Calculated properties

V2Se5 (vanadium selenide) in C2/c; DFT-HSE06 (remark: doubtful); cell volume V (Z = 4) 609.2 Å³
Cd4MgSSe4 in P1; DFT-PBEsol; volume of the conventional unit cell (10 atoms) 269.6 Å³
BaSr3P2Br2 in Cm; r²SCAN+rVV10; volume of the unit cell 523.0 Å³; number of atoms in the cell 16; volume per atom 32.69 Å³
InGa3Al2Sb6 in P3m1; MACE-MPA-0 (machine-learned potential); cell volume V (12 atoms) 370.0 Å³
palmierite-type Ba3O8V2; DFT-PBEsol; volume of the unit cell (hexagonal axes) 603.3 Å³; number of formula units Z 3; volume per atom 15.47 Å³
In2N21P12 in C2/m; DFT-r2SCAN; conventional cell volume (Z = 4) 1767 Å³
NaLiBeF4 in I-4; DFT-r2SCAN; unit cell volume (Z = 2) 153.4 Å³; volume per atom 10.96 Å³
Mg4LaCd intermetallic in P4/mmm; DFT-PBEsol; unit-cell volume 144.2 Å³; number of formula units Z 1